Simulation summary

[DFT (PBEsol)] Y2PdInPb4 [No. 123]: conventional cell volume = 196.0 Å³, number of atoms in the cell = 8
[DFT (PBEsol)] NbI5 [No. 2]: conventional cell volume = 446.5 Å³, number of atoms in the cell = 12